Within r2SCAN meta-GGA, W2MoMn3B4 (No. 38) is found to have a B 2p electron count per atom (filled states) of 2.6 and an occupied B 2p band center relative to the Fermi level of -4.81 eV.
Within r²SCAN+rVV10, Ba4As2ICl (No. 10) is found to have a Ba 5p electron count per atom (filled states) of 6.0, a VBM-referenced center of mass of the occupied Ba 5p partial DOS of -12.98 eV, an As 4s electron count per atom (filled states) of 1.8, a VBM-referenced center of mass of the occupied As 4s partial DOS of -8.36 eV, an As 4p electron count per atom (filled states) of 5.0 and a VBM-referenced center of mass of the occupied As 4p partial DOS of -0.42 eV.
Within r2SCAN meta-GGA, ordered Sr0.2Ca0.8S (No. 12) is found to have a S 3p electron count per atom (filled states) of 5.5 and a VBM-referenced center of mass of the occupied S 3p partial DOS of -1.34 eV.
Within r2SCAN meta-GGA, Ba2Ir2Sn2B (No. 12) is found to have a Sn 5p electron count per atom (filled states) of 3.1, an occupied Sn 5p band center relative to the Fermi level of -2.56 eV, a B 2p electron count per atom (filled states) of 2.5 and an occupied B 2p band center relative to the Fermi level of -3.33 eV.